Computed values

Crystal, Symmetry, Method, Conventional cell volume [Å³], Number of formula units Z
AlSc2GaN4, C2/m, PET-OMAD-S (machine-learned potential), 160.0, 2